Calculated properties

monoclinic AuCu₂Sn₃ (No. 8) by MACE-MPA-0 (machine-learned potential) -> cell volume V 503.1 Å³, number of atoms in the cell 24